r2SCAN+D3(BJ) gives HfNbSe2Te2 (Cm) a unit cell volume of 313.0 Å³ and a number of formula units Z of 2.
DFT-r2SCAN gives Sc2HfRh (P4/mmm) a unit cell volume of 79.56 Å³ and a number of formula units Z of 1.